Crystal & Symmetry & Case & Theory & max. power factor/τ (T = 300 K) [×10¹⁰ W/(m K² s)] & max. power factor/τ (T = 600 K) [×10¹⁰ W/(m K² s)] & max. power factor/τ (T = 900 K) [×10¹⁰ W/(m K² s)] \\
\hline
triclinic SiAsS & P-1 & mobile electrons & HSE06 + SOC & 9.3 & 23 & 43 \\